Simulation summary

Task: estimate the r²SCAN result for OY (Pmmn, orthorhombic).
Answer: nearest neighbours (Y–O) 2.22 Å

Q: What does r²SCAN give for Ni3Si2Zn (P1, triclinic)?
A: The formation energy is -0.43 eV per atom.

Task: estimate the r²SCAN result for Sr2Pd5Ag5 (Pmmm).
Answer: resistivity times mean free path along worst axis 25.2 ×10⁻¹⁶ Ω m²

Task: estimate the r²SCAN+D3(BJ) result for C6H8N2 (P21/c) (at 3 GPa) (remark: without LO-TO splitting).
Answer: highest zone-center phonon 3172 cm⁻¹

Task: estimate the r²SCAN result for Al2CuLa8 (C2/m, monoclinic).
Answer: absorption of a small sphere in water (400 to 700 nm) 15 μm²/μm³ and absorption of a small sphere in water (700 to 1350 nm) 3.9 μm²/μm³

Task: estimate the BEEF-vdW result for S4Sc3 (I4/mmm, tetragonal) (+1.6% biaxial strain in the (100) plane).
Answer: density of states within about 0.2 eV of the Fermi level 0.314 states/eV per atom, energy relative to the unstrained cell 5.675 meV/atom and mean in-plane stress, positive in tension 2.850 GPa

Task: estimate the MGGAC result for a neutral As-on-Pt antisite in YPtAs (P63/mmc) (36-atom cell).
Answer: density of states within about 0.4 eV of the Fermi level 0.300 states/eV per atom

Q: What does r²SCAN+rVV10 give for Ba2LaSnSe5 (Cmc21)?
A: The elastic constant (C11) is 87.5 GPa, the elastic constant (C12) is 24.2 GPa, the elastic constant (C13) is 30.3 GPa, the elastic constant (C22) is 45.9 GPa, the elastic constant (C23) is 23.6 GPa and the elastic constant (C33) is 46.4 GPa.

Task: estimate the r²SCAN result for ordered Zr2FePtSb0.5As1.5 (C2, monoclinic) (-4.5% biaxial strain in the (100) plane).
Answer: hole mass (harmonic mean over directions) 1.521 m_e, energy relative to the unstrained cell 66.90 meV/atom and mean in-plane stress, positive in tension -13.34 GPa

Task: estimate the HSE06 result for ordered In0.5Al0.5Sb (R3m, rhombohedral).
Answer: calculated band gap 1.17 eV

Q: What does r²SCAN-L give for Cd4P7Te (P1) (close pair) (remark: doubtful: it includes the strain energy of another functional's geometry)?
A: The interaction energy of the pair (negative for attraction) is -1.527 eV.

Task: estimate the r²SCAN+rVV10 with HSE06 band edges result for an Y2GeO5(10-1) (C2/c)/HgCdTe2(001) (P-4m2) [zincblende (100)] stack.
Answer: valence offset (film less substrate) -2.47 eV and conduction offset (film less substrate) 2.96 eV

Q: What does r²SCAN+rVV10 shifted to the HSE06 gap give for PrTbNBr3 (C2/m) (remark: 4f levels left out)?
A: The onset of direct absorption at 1 per μm is 3.41 eV, the calculated onset above band gap is 0.68 eV, the onset of direct absorption at 10 per μm is 4.10 eV, the direct absorption at 589 nm is 0.00 per μm and the efficiency of an ideal solar cell 0.5 μm thick by direct absorption is 1.2 %.

Q: What does r²SCAN give for Ag6Ge2O7 (P2_1, monoclinic)?
A: The electron mass (at 19° from a) is 0.67 m_e and the electron mass (across that direction) is 0.43 m_e.

Task: estimate the r²SCAN result for Cr2MnSSe3 (Cm, monoclinic).
Answer: formation energy -0.92 eV per atom

Task: estimate the r²SCAN+rVV10 result for NaCl-type BaTe (at 300 K).
Answer: cubic forces at classical thermal displacements percent of harmonic 20, four phonon percent of heat carrying phonons scattering 20 and tunnelling percent of conductivity 0.00

Task: estimate the r²SCAN+rVV10 with HSE06 band edges result for Zr on Sc's site in ScInSe2 (R3m) (in the growth that favours it most).
Answer: formation energy with Fermi level at valence band top (charge +1) 0.07 eV and formation energy with Fermi level at valence band top (charge 0) 0.46 eV

Task: estimate the r²SCAN+rVV10 result for Ac2CeK3S6 (C2/m, monoclinic).
Answer: magnetisation 0.033 T

Task: estimate the HSE06 result for Re at the Pt position (Re_Pt) (10-fold site) in Ge2Pt3 (Cmcm, orthorhombic) (1 in 18).
Answer: substitution energy 2.03 eV

Q: What does r²SCAN give for Mg2CdZn2S5 (I-4m2) (at 300 K)?
A: The lattice thermal conductivity (a) is 11 W/(m K), the lattice thermal conductivity (b) is 11 W/(m K) and the lattice thermal conductivity (c) is 6.6 W/(m K).

Q: What does r²SCAN+rVV10 give for AlClPo (Pnnm, orthorhombic)?
A: The electron mass within layers is 0.22 m_e, the electron density of states mass is 0.35 m_e, the effective density of conduction states at 300 K is 5.1e+18 per cm³, the distance to the next conduction band is 0.05 eV, the hole mass is 0.42 m_e and the hole mass within layers is 0.29 m_e.

Task: estimate the HSE06 result for a neutral native Sn interstitial (Sn_i) in Ge2Nb5Sn (Fmmm, orthorhombic) (32-atom cell).
Answer: density of states within about 0.4 eV of the Fermi level 0.396 states/eV per atom

Q: What does r²SCAN give for N12Rb2Zn (Pca2_1, orthorhombic)?
A: The energy above hull is 173 meV/atom, the cohesive energy is 3.96 eV/atom and the density is 2.70 g/cm³.

Q: What does r²SCAN give for a Zr–vacancy defect pair (Zr_Al–v_Al) in AlN (remark: v_Al can rearrange into a lower defect)?
A: The binding energy (positive if they attract) (Zr_Al(+1) + v_Al(+1) → Zr_Al–v_Al(+2)) is -0.47 eV, the binding energy (positive if they attract) (Zr_Al(+1) + v_Al(0) → Zr_Al–v_Al(+1)) is 0.31 eV, the binding energy (positive if they attract) (Zr_Al(+1) + v_Al(-1) → Zr_Al–v_Al(0)) is 1.29 eV, the binding energy (positive if they attract) (Zr_Al(+1) + v_Al(-2) → Zr_Al–v_Al(-1)) is 1.78 eV and the binding energy (positive if they attract) (Zr_Al(+1) + v_Al(-3) → Zr_Al–v_Al(-2)) is 2.23 eV.